Computed values

We ran r²SCAN+rVV10 on Bi1 Pu1 Rb2 Te4 (P2/m) and found that its abs(m$_{spin}$) on Pu (SOC) is 4.78 μ_B.
When F5 Mg1 Pu1 (C2/c) is calculated with DFT (r2SCAN), the abs(m$_{spin}$) on Pu (SOC) is 4.19 μ_B.
When Rb2SrPuBr8 (P2/m) is calculated with r²SCAN+rVV10, the abs(m$_{spin}$) on Pu (SOC) is 3.81 μ_B.
We ran DFT (r2SCAN) on Co6 Pt1 Rh1 (P$\bar{6}$m2) and found that its abs(m$_{spin}$) on Co (SOC) is 2.03 μ_B, its abs(m$_{spin}$) on Rh (SOC) is 0.79 μ_B, its abs(m$_{spin}$) on Pt (SOC) is 0.38 μ_B and its total spin moment M$_{spin}$ with spin–orbit coupling (SOC) is 12.44 μB per formula unit.
When Ce1 Na3 Te6 Zr2 (C2/m) is calculated with r²SCAN+rVV10, the abs(m$_{spin}$) on Ce (SOC) is 1.08 μ_B, the abs(m$_{spin}$) on Zr (SOC) is 0.54 μ_B and the total spin moment M$_{spin}$ with spin–orbit coupling (SOC) is 2.93 μB per formula unit.
We ran r²SCAN+rVV10 on Br12 Cu5 Pu1 (C2/m) and found that its abs(m$_{spin}$) on Pu (SOC) is 4.33 μ_B and its total spin moment M$_{spin}$ with spin–orbit coupling (SOC) is 2.87 μB per formula unit.
When Ba1 Ir1 O6 Ru1 (P312) is calculated with DFT (r2SCAN), the abs(m$_{spin}$) on Ru (SOC) is 1.20 μ_B and the abs(m$_{spin}$) on Ir (SOC) is 0.51 μ_B.
We ran DFT (r2SCAN) on Fr2TlGdF6 (Fm-3m) and found that its abs(m$_{spin}$) on Gd (SOC) is 6.80 μ_B and its total spin moment M$_{spin}$ with spin–orbit coupling (SOC) is 6.97 μB per formula unit.
When Co1 Ta1 Te2 (P2$_1$/c) is calculated with r²SCAN+rVV10, the abs(m$_{spin}$) on Co (SOC) is 1.04 μ_B.
When TlAgBiCl6 (C2) is calculated with r²SCAN+rVV10, the abs(m$_{spin}$) on Ag (SOC) is 0.32 μ_B.
When MgMnAu2 (Fm-3m) is calculated with DFT (r2SCAN), the abs(m$_{spin}$) on Mn (SOC) is 4.22 μ_B and the total spin moment M$_{spin}$ with spin–orbit coupling (SOC) is 4.31 μB per formula unit.
When Br7 Cs3 Pu2 (Cmmm) is calculated with r²SCAN+rVV10, the abs(m$_{spin}$) on Pu (SOC) is 5.22 μ_B and the total spin moment M$_{spin}$ with spin–orbit coupling (SOC) is 11.68 μB per formula unit.
We ran r²SCAN+rVV10 on AgPuCl6 (R-3) and found that its abs(m$_{spin}$) on Pu (SOC) is 3.09 μ_B and its total spin moment M$_{spin}$ with spin–orbit coupling (SOC) is 2.86 μB per formula unit.
We ran DFT (r2SCAN) on Ce2Pt7Si4 (Pnma) and found that its abs(m$_{spin}$) on Ce (SOC) is 0.82 μ_B.
When Cs2 F5 Yb1 (C2/m) is calculated with DFT (r2SCAN), the abs(m$_{spin}$) on Yb (SOC) is 0.88 μ_B and the total spin moment M$_{spin}$ with spin–orbit coupling (SOC) is 0.92 μB per formula unit.
When Co5 Hf4 Sc1 (P4/mmm) is calculated with DFT (r2SCAN), the abs(m$_{spin}$) on Sc (SOC) is 0.27 μ_B, the abs(m$_{spin}$) on Hf (SOC) is 0.20 μ_B and the total spin moment M$_{spin}$ with spin–orbit coupling (SOC) is 4.16 μB per formula unit.
We ran r²SCAN+rVV10 on H2 Mn1 Te2 (C2/m) and found that its abs(m$_{spin}$) on Mn (SOC) is 3.54 μ_B, its abs(m$_{spin}$) on Te (SOC) is 0.18 μ_B and its total spin moment M$_{spin}$ with spin–orbit coupling (SOC) is 3.09 μB per formula unit.
When Ba3 Mn2 O9 Pu1 (P$\bar{3}$m1) is calculated with r²SCAN+U, the abs(m$_{spin}$) on Mn (SOC) is 3.03 μ_B, the abs(m$_{spin}$) on Pu (SOC) is 2.98 μ_B and the total spin moment M$_{spin}$ with spin–orbit coupling (SOC) is 9.86 μB per formula unit.
When Pd2Cm2O7 (Fd-3m) is calculated with DFT (r2SCAN), the size of the spin moment μ$_S$ per curium atom with spin-orbit interaction included is 6.02 μ_B.
When RuPd12Pt3 (P4/mmm) is calculated with DFT (r2SCAN), the abs(m$_{spin}$) on Ru (SOC) is 2.28 μ_B, the abs(m$_{spin}$) on Pt (SOC) is 0.17 μ_B and the total spin moment M$_{spin}$ with spin–orbit coupling (SOC) is 5.95 μB per formula unit.
When As1 H1 Pu1 Rh1 (P4/nmm) is calculated with DFT (r2SCAN), the abs(m$_{spin}$) on Pu (SOC) is 4.20 μ_B.
When Li1 Se2 Yb1 (P6$_3$/mmc) is calculated with DFT (r2SCAN), the abs(m$_{spin}$) on Yb (SOC) is 0.56 μ_B.
We ran DFT (r2SCAN) on Au1 F6 Mg1 (C2/c) and found that its abs(m$_{spin}$) on Au (SOC) is 0.41 μ_B.
We ran DFT (r2SCAN) on Au1 V1 Zr2 (P4/mmm) and found that its abs(m$_{spin}$) on Zr (SOC) is 0.18 μ_B and its abs(m$_{spin}$) on V (SOC) is 1.96 μ_B.
When LiCaNpN3 (P21/m) is calculated with DFT (r2SCAN), the abs(m$_{spin}$) on Np (SOC) is 0.94 μ_B.
When As2 Fe1 Ta6 (P$\bar{6}$2m) is calculated with DFT (r2SCAN), the abs(m$_{spin}$) on Fe (SOC) is 0.44 μ_B.
We ran r²SCAN+U on Bi2Cu(SeO3)4 (P21/c) and found that its abs(m$_{spin}$) on Cu (SOC) is 0.70 μ_B and its total spin moment M$_{spin}$ with spin–orbit coupling (SOC) is 1.00 μB per formula unit.
When Co1 Ir1 La1 P2 (I$\bar{4}$m2) is calculated with DFT (r2SCAN), the abs(m$_{spin}$) on Co (SOC) is 0.59 μ_B.
We ran DFT (r2SCAN) on Eu2 La1 Pb3 Pt3 (Amm2) and found that its abs(m$_{spin}$) on Eu (SOC) is 6.73 μ_B.
We ran DFT (r2SCAN) on Ir5 Ni2 Rh2 (C2/m) and found that its abs(m$_{spin}$) on Ni (SOC) is 0.56 μ_B and its abs(m$_{spin}$) on Rh (SOC) is 0.19 μ_B.
We ran r²SCAN+rVV10 on RbCuPaSe3 (Cmcm) and found that its abs(m$_{spin}$) on Pa (SOC) is 0.89 μ_B.
We ran r²SCAN+U on Ca1 F6 Fe1 Tl2 (I4/mmm) and found that its abs(m$_{spin}$) on Fe (SOC) is 3.46 μ_B and its total spin moment M$_{spin}$ with spin–orbit coupling (SOC) is 4.00 μB per formula unit.